Calculated properties

Hole-type charge carriers in tetragonal lead(II) oxide was studied in HSE06 with spin–orbit coupling, where its highest power factor normalised by the relaxation time at 300 K equals 9.3 ×10¹⁰ W/(m K² s), its highest power factor normalised by the relaxation time at 600 K equals 22 ×10¹⁰ W/(m K² s) and its highest power factor normalised by the relaxation time at 900 K equals 35 ×10¹⁰ W/(m K² s). A substitutional holmium impurity at the strontium site (Ho_{Sr}) in Sr2O(CN2) in R-3m (in the growth limit that most favours this defect) was studied in r2SCAN with HSE06 band edges (remark: further charges may be stable), where its charge-state +1 formation energy (E_F at the VB maximum) equals -2.38 eV and its charge-state -1 formation energy (E_F at the VB maximum) equals 6.89 eV. Within r²SCAN, chromium iron nitride (Cr3Fe2N) in P4_12_12 is found to have a slope of ln(magnetic moment) vs. ln(volume) of 1.69 and a modulus of hydrostatic compression of 130 GPa. In the lab, unstrained ZnS (cubic) shows a refractive index of 2.368 (wavelength not clearly stated). 4H-zinc sulfide in P6_3mc ((11-20)-plane biaxial strain: +1%) was studied in PBEsol, where its optical absorption threshold at 10 per micron equals 3.589 eV, its optical reflectance for 589 nm light equals 22.71 %, its real refractive index (589 nm) equals 2.820, its k at 589 nm equals 0.059, its real refractive index (193 nm) equals 2.255 and its k at 193 nm equals 2.116.